Ti2WNbC4 (P4mm, No. 99) by PBEsol+DMFT => largest paramagnetic-state d-shell local moment at long times 0.067 μB, highest instantaneous on-site magnetic moment of the d electrons 1.644 μB, quasiparticle mass enhancement 1.041
RhAu4 (Immm) by PBEsol+DMFT => largest paramagnetic-state d-shell local moment at long times 0.296 μB, highest instantaneous on-site magnetic moment of the d electrons 1.241 μB, quasiparticle mass enhancement 1.323
Fe2Pd9Bi (P4/mmm) by PBEsol+DMFT => largest paramagnetic-state d-shell local moment at long times 3.055 μB, highest instantaneous on-site magnetic moment of the d electrons 3.153 μB
Y5NiTe4 (I4/m, No. 87), using the Y5NiSe4 cell parameters by PBEsol+DMFT => largest paramagnetic-state d-shell local moment at long times 0.007 μB, highest instantaneous on-site magnetic moment of the d electrons 1.019 μB, quasiparticle mass enhancement 1.014